Calculated properties

formula; symmetry; theory; result
Mo3TlTe3 (molybdenum thallium telluride); P63/m, No. 176; PBEsol; "unit-cell volume 350.7 Å³; number of atoms in the cell 14; volume per atom 25.05 Å³"
BiTaTe4; R-3m; PBE; unit-cell volume (hexagonal axes, 18 atoms) 592.0 Å³
La4Co3PdGe4N4; I-42m, No. 121; PET-OMat-S (machine-learned potential); unit-cell volume (Z = 2) 527.8 Å³
W3MoCu2Al10 intermetallic; P4/mmm, No. 123; PBEsol; "unit-cell volume 230.8 Å³; number of formula units Z 1; volume per atom 14.43 Å³"
W3Ta3Al2 intermetallic; Pmm2, No. 25; PBEsol; "unit-cell volume (8 atoms) 128.4 Å³; volume per atom 16.05 Å³"
LaNiGe2Si; I4mm; r²SCAN; "unit-cell volume 181.4 Å³; number of atoms in the cell 10; volume per atom 18.14 Å³"
CuGaMoO5 (copper gallium molybdenum oxide); Pca21, No. 29; r2SCAN+rVV10; "unit-cell volume 353.3 Å³; number of formula units Z 4"
ScZr2Ga6 intermetallic; P6/mmm, No. 191; r²SCAN; "unit-cell volume (Z = 1) 160.5 Å³; volume per atom 17.83 Å³"
LaO3 (lanthanum oxide); Cmcm, No. 63; PET-MAD-S 1.6 (machine-learned potential); unit-cell volume (Z = 4) 213.7 Å³
KS3I; R3m, No. 160; PBEsol; "unit-cell volume (hexagonal axes) 434.1 Å³; number of atoms in the cell 15"
Cm2Br3; C2/m; r2SCAN+rVV10; "unit-cell volume 612.8 Å³; number of atoms in the cell 20"
Tm3SbO7; Cmcm, No. 63; r²SCAN; unit-cell volume (44 atoms) 555.7 Å³